First-principles data

We ran r2SCAN+rVV10 with HSE06 band edges on a Eu substitutional on Sb in Ba$_2$GeSb$_4$S$_{10}$ [P4$_2$/mbc, No. 135] (Wyckoff site 8h, x = 0.04, y = 0.84, z = 0, growth conditions giving the lowest defect formation energy) and found that its formation energy at the VBM for charge state 0 is 0.38 eV, its formation energy at the VBM for charge state -1 is 1.09 eV and its formation energy at the VBM for charge state -2 is 3.02 eV.
We ran r2SCAN with HSE06 band edges on interstitial Mn in HfO2 [Pca21] (in the growth that favours it most) (remark: further charges may be stable) and found that its formation energy at the VBM for charge state +4 is -7.37 eV, its formation energy at the VBM for charge state +3 is -5.45 eV, its formation energy at the VBM for charge state +2 is -2.90 eV, its formation energy at the VBM for charge state 0 is 4.91 eV and its formation energy at the VBM for charge state -1 is 9.33 eV.
We ran r2SCAN with HSE06 band edges on Cl on O's site in berlinite (AlPO4) [P3121] (site 6c at 0.16 0.74 0.78, in the growth that favours it most) and found that its formation energy at the VBM for charge state +1 is -2.42 eV, its formation energy at the VBM for charge state 0 is 2.90 eV and its formation energy at the VBM for charge state -1 is 7.72 eV.
When Ba vacancy in BaZnF4 [Cmc21] (in the growth that favours it most) is calculated with r2SCAN with HSE06 band edges (remark: further charges may be stable), the formation energy at the VBM for charge state -1 is 3.47 eV and the formation energy at the VBM for charge state -2 is 5.71 eV.
We ran r2SCAN with HSE06 band edges on a Fe_Hf center in Cu2HfSe3 [C2/m, No. 12] (optimal growth conditions for forming the defect) (remark: further charges may be stable) and found that its formation energy at the VBM for charge state 0 is 1.18 eV, its formation energy at the VBM for charge state -1 is 1.24 eV and its formation energy at the VBM for charge state -2 is 2.53 eV.
We ran r2SCAN+rVV10 with HSE06 band edges on a Sn_Bi center in bismuth telluroiodide [P21/m, No. 11] (in equilibrium with the competing phases the host would decompose into) and found that its formation energy at the VBM for charge state +1 is 0.13 eV, its formation energy at the VBM for charge state 0 is 0.64 eV and its formation energy at the VBM for charge state -1 is 1.39 eV.
When Zn vacancy in Cu4CdZnSn2S8 [P-42m] (in the growth that favours it most) is calculated with r2SCAN with HSE06 band edges (remark: further charges may be stable), the formation energy at the VBM for charge state 0 is 2.22 eV and the formation energy at the VBM for charge state -2 is 2.50 eV.
When a Li_Mg center in LaMg3Bi3 [R-3, No. 148] (optimal growth conditions for forming the defect) is calculated with r2SCAN+rVV10 with HSE06 band edges, the formation energy at the VBM for charge state 0 is 0.79 eV and the formation energy at the VBM for charge state -1 is 0.80 eV.